Compound & Space group & Method & Remark & Result & experimental value \\
\hline
BaFe$_{2}$As$_{2}$ (barium iron arsenide) & I4/mmm & DFT (r2SCAN) & - & crystallographic density D$_{x}$ 6.15 g/cm³; energy relative to the most stable decomposition products -90 meV atom⁻¹; crystal binding energy relative to isolated atoms 4.11 eV/atom; N(E$_{F}$) 0.09 per eV per atom & - \\
amorphous Fe74B16Mo10 & - & DFT (r2SCAN) & a learned potential made the glass & mass density ρ$_{m}$ 7.76 g/cm³ & - \\
Ir$_{8}$O (iridium oxide) & R$\bar{3}$m & DFT (r2SCAN) & - & crystallographic density D$_{x}$ 20.28 g/cm³; crystal binding energy relative to isolated atoms 6.52 eV/atom; N(E$_{F}$) 0.799 per eV per atom & - \\
SbAs & C2/m & r2SCAN+rVV10 & - & crystallographic density D$_{x}$ 5.97 g/cm³; crystal binding energy relative to isolated atoms 2.91 eV/atom; N(E$_{F}$) 0.067 per eV per atom & SbAs (hexagonal, R-3m): density 6 g/cm³ (298 K) \\
Cd$_{2}$AsI & I$\bar{4}$2d & DFT-PBEsol & - & crystallographic density D$_{x}$ 5.38 g/cm³; energy relative to the most stable decomposition products 15 meV atom⁻¹ & - \\
amorphous Sn48Zn34In18 oxide & - & r2SCAN+rVV10 & a learned potential made the glass & dens. 6.399 g/cm³; Young's modulus E 121.114 GPa; avg. CN of cations 5.409; average bond length d$_{avg}$ 2.069 Å; energy of formation ΔE$_{f}$ -1.721 eV/atom & - \\
Co₃₇Fe₂₉B₂₄Ta₁₀ glass & - & DFT (r2SCAN) & a learned potential made the glass & dens. 9.308 g/cm³; mean coordination number ⟨r⟩ 12.1; average bond length d$_{avg}$ 2.462 Å; energy of formation ΔE$_{f}$ -0.0383 eV/atom & - \\
RbBa$_{4}$O$_{4}$ (rubidium barium oxide) & I4/mmm & DFT (r2SCAN) & - & crystallographic density D$_{x}$ 4.94 g/cm³; energy relative to the most stable decomposition products 103 meV atom⁻¹; crystal binding energy relative to isolated atoms 4.60 eV/atom; N(E$_{F}$) 0.16 per eV per atom & - \\
Al2Te2S & Cmc21 & r2SCAN+rVV10 & - & crystallographic density D$_{x}$ 3.94 g/cm³; energy relative to the most stable decomposition products 54 meV atom⁻¹; crystal binding energy relative to isolated atoms 3.84 eV/atom & - \\
ThSc$_{2}$Mg intermetallic & P4/mmm & DFT (r2SCAN) & - & crystallographic density D$_{x}$ 5.57 g/cm³; energy relative to the most stable decomposition products 0 meV atom⁻¹; crystal binding energy relative to isolated atoms 3.95 eV/atom; N(E$_{F}$) 1.00 per eV per atom & - \\
NaHf$_{3}$S$_{6}$ (sodium hafnium sulfide) & P$\bar{3}$m1 & r2SCAN+rVV10 & - & crystallographic density D$_{x}$ 5.91 g/cm³; energy relative to the most stable decomposition products 26 meV atom⁻¹; crystal binding energy relative to isolated atoms 5.72 eV/atom; N(E$_{F}$) 0.28 per eV per atom & - \\
amorphous Si$_{21.7}$B$_{13.9}$O$_{64.3}$ & - & r2SCAN+rVV10 & a learned potential made the glass & dens. 2.114 g/cm³; Young's modulus E 46.713 GPa; avg. CN of cations 3.602; average bond length d$_{avg}$ 1.537 Å; energy of formation ΔE$_{f}$ -2.816 eV/atom & - \\